Calculated properties

r²SCAN predicts that Sr2OF2 (P-3m1, no. 164) has a magnetic moment of 0.00 μB/formula unit.